orthorhombic Cr3C(010)/hexagonal Hf2S(0001) by r2SCAN+rVV10 → ideal work of separation (W_sep) 4.84 J m-2, minimum interfacial distance 2.43 Å, V_CPD -0.0482 eV
tetragonal TiAl3(101)/trigonal CaMg2N2(0001) by r2SCAN+rVV10 (remark: this method failed a lab check: work of separation) → ideal work of separation (W_sep) 1.35 J m-2
cubic NbO(100)/cubic Cu(100), coincidence cell 4 by r2SCAN+rVV10 → ideal work of separation (W_sep) 3.01 J m-2, minimum interfacial distance 2.52 Å, V_CPD -1.58 eV
cubic MgAl2O4(111)/monoclinic Ta2O5(100) by r2SCAN+rVV10 → ideal work of separation (W_sep) 2.62 J m-2, minimum interfacial distance 1.96 Å, interfacial dipole -3.66 eV
Pmmn Cu3Sn(100) on Cmcm BaPd(010) by r2SCAN+rVV10 → ideal work of separation (W_sep) 1.30 J m-2, minimum interfacial distance 2.77 Å, V_CPD 2.58 eV
SnO2(101)/Ni(001) interface by r2SCAN+rVV10 (remark: this method failed a lab check: a work of adhesion's change between two substrates) → separation work 2.49 J m-2, Wad (capped at 2γ_metal) 2.49 J m-2, contact angle 98.3 deg
P-4m2 InGaP2(100) [zincblende (110)] on P-4m2 Ga2AsP(112) [zincblende (110)], fit 4 by r2SCAN+rVV10 → ideal work of adhesion 1.93 J m-2, minimum distance across the interface 2.34 Å, interfacial dipole 0.14 eV
cubic PrMg(110)/tetragonal TaTe4(100) by r2SCAN+rVV10 → ideal work of separation (W_sep) 1.96 J m-2, minimum interfacial distance 2.70 Å, V_CPD -1.47 eV